Q: What does r²SCAN+rVV10 give for amorphous Sn60Al40 oxide (remark: a learned potential made the glass; this method failed its lab check; its conductivities tend to be low)?
A: The Allen-Feldman thermal conductivity (100 K) is 0.416 W/(m K), the Allen-Feldman thermal conductivity (150 K) is 0.593 W/(m K), the Allen-Feldman thermal conductivity (200 K) is 0.726 W/(m K), the Allen-Feldman thermal conductivity (250 K) is 0.823 W/(m K), the Allen-Feldman thermal conductivity (400 K) is 0.983 W/(m K) and the Allen-Feldman thermal conductivity (500 K) is 1.03 W/(m K).

Q: What does MACE-MPA-0 (machine-learned potential) give for Mg2Cd2ZnO5 (Cm) (remark: without LO-TO splitting)?
A: The top optical phonon is 529 cm⁻¹.

Q: What does r²SCAN+D3(BJ) give for triclinic C52H62Si2 (No. 2) (pressurized to 1.5 GPa)?
A: The change in volume is -9.043 %.

Q: What does r2SCAN meta-GGA give for rhombohedral Pu3PN3 (No. 148)?
A: The field gradient Vzz (P) is -0.35 ×10²¹ V/m², the field gradient's asymmetry (P) is 0.00, the field gradient Vzz (N) is -0.57 ×10²¹ V/m², the field gradient's asymmetry (N) is 0.91, the quadrupole coupling size (N) is 0.284 MHz and the highest NQR line (N) is 0.277 MHz.